DFT-r2SCAN gives Y3Ag4Al4 [Immm] a bulk modulus B of 82 GPa.

DFT-PBEsol gives LiGaC [F-43m] a bulk modulus B of 129 GPa.

DFT-r2SCAN predicts that BaScS2F [P4/mmm] has a bulk modulus B of 76 GPa.

MACE-MPA-0 (machine-learned potential) gives TaMo2 [Fd-3m] a bulk modulus B of 225 GPa.

r²SCAN+U predicts that LiV4O10 [Pm] has a bulk modulus B of 60 GPa.

DFT-PBEsol predicts that MgSiAsP [I2_12_12_1] has a bulk modulus B of 68 GPa.

When GaS (P63/mmc) is measured, the bulk modulus is 37 GPa. r²SCAN+rVV10 predicts that GaS [R-3m] has a bulk modulus B of 36 GPa.

r²SCAN+rVV10 predicts that MnSnN2 [Pna21] has a bulk modulus B of 140 GPa.

r²SCAN+rVV10 predicts that Tl2Te [P-3m1] has a bulk modulus B of 23 GPa.

DFT-HSE06 predicts that Ba2ScAgO4 [P4/mmm] has a bulk modulus B of 89 GPa.

r²SCAN+rVV10 gives YSbTe [P4/nmm] a bulk modulus B of 67 GPa.

r²SCAN+rVV10 predicts that CdZnSn2Sb4 [I-4] has a bulk modulus B of 47 GPa.

DFT-r2SCAN predicts that La2MgMoO6 [P-1] has a bulk modulus B of 154 GPa.

MACE-MPA-0 (machine-learned potential) predicts that Zn2SnSiAs3P [P1] has a bulk modulus B of 69 GPa.

DFT-PBEsol predicts that Nb2Co2GaBi [I-42d] has a bulk modulus B of 167 GPa.

DFT-r2SCAN gives Sc3TiFe8 [R3m] a bulk modulus B of 136 GPa.